* CrRh4CuIn2 (P4/mmm): r²SCAN with spin–orbit coupling orbital moments (spins along a, Rh) 0.005 μB, orbital moments (spins along c, Rh) 0.007 μB
* Zr3Co2RuGa3 (P-62m): r²SCAN with spin–orbit coupling orbital moments (spins along c, Co) 0.046 μB, orbital moments (spins along a, Co) 0.049 μB
* YInVCl6 (P-31c): r²SCAN with spin–orbit coupling orbital moments (spins along c, V) -0.025 μB, orbital moments (spins along [1 −1 0], V) -0.025 μB
* RbK2CrF8 (P2/m): r²SCAN with spin–orbit coupling orbital moments (spins along [1 0.02 −0.76], Cr) -0.048 μB, orbital moments (spins along [0 1 0.01], Cr) -0.049 μB
* full-Heusler Co2MnSb: r²SCAN with spin–orbit coupling orbital moments (spins along a, Co) 0.038 μB, orbital moments (spins along a, Mn) 0.015 μB
* W2CoPt (I4/mmm): r²SCAN with spin–orbit coupling orbital moments (spins along c, Pt) 0.026 μB, orbital moments (spins along a, Co) 0.084 μB, orbital moments (spins along a, Pt) 0.030 μB
* CrVWO6 (P-31c): r²SCAN with spin–orbit coupling orbital moments (spins along c, Cr) -0.019 μB, orbital moments (spins along c, V) -0.040 μB, orbital moments (spins along c, W) -0.012 μB, orbital moments (spins along [1 −1 0], Cr) -0.023 μB, orbital moments (spins along [1 −1 0], V) -0.039 μB
* CaSnVF6 (P-31c): r²SCAN with spin–orbit coupling orbital moments (spins along c, V) -0.028 μB, orbital moments (spins along [1 −1 0], V) -0.028 μB
* LaCr(PO4)2 (P-3): r²SCAN with spin–orbit coupling orbital moments (spins along c, Cr) -0.026 μB, orbital moments (spins along a, Cr) -0.027 μB
* V2Fe3Si (P63/mmc): r²SCAN with spin–orbit coupling orbital moments (spins along c, V) -0.023 μB, orbital moments (spins along a, V) -0.020 μB
* Y2CrAuC (P4/mmm): r²SCAN with spin–orbit coupling orbital moments (spins along c, C) -0.002 μB, orbital moments (spins along a, Cr) -0.035 μB, orbital moments (spins along a, C) -0.001 μB
* Mn3Sn2Ge (P6/mmm): r²SCAN with spin–orbit coupling orbital moments (spins along c, Sn) -0.003 μB, orbital moments (spins along c, Ge) 0.001 μB, orbital moments (spins along a, Sn) -0.002 μB, orbital moments (spins along a, Ge) -0.003 μB